Simulation summary

compound  symmetry  case  functional  resistivity ρ at 300 K [μΩ·cm]  experiment
rock-salt SnAs  Fm-3m  -1% uniaxial strain along [001]  DFT (r2SCAN)  9.0  unstrained SnAs (Fm-3m): resistivity 50 μΩ cm (298 K)
rock-salt CZr  -  -  DFT (r2SCAN)  18.2  resistivity 70 μΩ cm (cubic)